Calculated properties

formula & symmetry & system & theory & remark & highest-frequency Γ mode without LO–TO splitting [cm⁻¹] \\
\hline
HfTa$_{4}$W$_{5}$ intermetallic & P4/mmm, tetragonal & - & PET-OMAD-S (machine-learned potential) & without LO-TO splitting & 195 \\
InAl$_{3}$P$_{3}$Sb & P3m1, trigonal & on the lattice of InGa3P3Sb & r²SCAN & without LO-TO splitting & 455 \\